First-principles data

Formula, Symmetry, Method, Electron mass (at 3° from the normal to the bc plane) [m_e], Electron mass (across that direction) [m_e]
SrAs2O6, C2/c, r²SCAN, 0.62, 0.44